Computed values

monoclinic Zr<sub>2</sub>CoGe in P2<sub>1</sub>/m, monoclinic, (001) facet, d<sub>slab</sub> = 13.7 Å
functional: HSE06 hybrid DFT
DOS near E<sub>F</sub> (about ±0.2 eV): 0.571 states/eV per atom

orthorhombic Zr<sub>3</sub>Co in Cmcm, orthorhombic, strained +2.25% in shear between [010] and [001]
functional: vdW-DF-cx
DOS near E<sub>F</sub> (about ±0.2 eV): 1.233 states/eV per atom

orthorhombic Pd<sub>4</sub>NiAuSn<sub>2</sub> in Pmmm, orthorhombic, lattice fixed to that of Pd<sub>4</sub>NiCuSn<sub>2</sub>
functional: HISS
DOS near E<sub>F</sub> (about ±0.2 eV): 0.256 states/eV per atom

LaAuCuGa2 in P4/nmm
functional: PBEsol+D3(BJ)
DOS near E<sub>F</sub> (about ±0.2 eV): 0.596 states/eV per atom

Nb8Ti in I4/mmm, -1.2% biaxial strain in the (100) plane
functional: GGA-PBEsol
DOS near E<sub>F</sub> (about ±0.2 eV): 1.523 states/eV per atom
strain energy: 4.021 meV per atom
average of the two in-plane principal stresses (tension taken as positive): -3.220 GPa

TaWZr2C4 in R-3m, on the lattice of VWZr2C4
functional: GGA-PBEsol
DOS near E<sub>F</sub> (about ±0.2 eV): 0.287 states/eV per atom

fcc gold, uniaxial strain ∥ [110]: -2.4%
functional: HSE06 hybrid DFT
DOS near E<sub>F</sub> (about ±0.2 eV): 0.229 states/eV per atom
Fermi-surface average of v<sub>F</sub>: 16.73 10⁵ m/s

tetragonal HfAg<sub>2</sub>Au in I4/mmm, tetragonal
functional: PBEsol+SOC
DOS near E<sub>F</sub> (about ±0.2 eV): 0.529 states/eV per atom